{"compound": "La2NiSiN", "space_group": "P21/m, #11", "method": "DFT-r2SCAN", "ΔHf [eV per atom]": -0.98}
{"compound": "Ce3PS2", "space_group": "Immm, #71", "method": "DFT-r2SCAN", "ΔHf [eV per atom]": -2.19}
{"compound": "Cu3InAl2", "space_group": "P4/mmm", "method": "PET-OMat-S (machine-learned potential)", "ΔHf [eV per atom]": -0.06}
{"compound": "Ba2MgCd3Sb4", "space_group": "C222, #21", "method": "DFT-r2SCAN", "ΔHf [eV per atom]": -0.71}
{"compound": "BaCu3As3", "space_group": "Pm-3n, #223", "method": "DFT-r2SCAN", "ΔHf [eV per atom]": -0.42}
{"compound": "SrZn2Ti2O7", "space_group": "Imm2, #44", "method": "DFT-r2SCAN", "ΔHf [eV per atom]": -2.77}
{"compound": "Li4(BH4)(NH2)3", "space_group": "I213, #199", "method": "DFT-r2SCAN", "ΔHf [eV per atom]": -0.51}
{"compound": "Ho2Ir2Si", "space_group": "C2/c, #15", "method": "DFT-r2SCAN", "ΔHf [eV per atom]": -1.08}
{"compound": "InAlS3", "space_group": "C2/m, #12", "method": "r²SCAN+D3(BJ)", "ΔHf [eV per atom]": -0.99}
{"compound": "NbGaAl2", "space_group": "I-4m2, #119", "method": "DFT-r2SCAN", "ΔHf [eV per atom]": -0.44}
{"compound": "Ti6ZrMoC4", "space_group": "R3m, #160", "method": "DFT-PBEsol", "ΔHf [eV per atom]": -0.63}
{"compound": "Ta3AlC", "space_group": "Cmcm, #63", "method": "r²SCAN+SOC", "remark": "doubtful: it includes the strain energy of another functional's geometry", "ΔHf [eV per atom]": -0.55}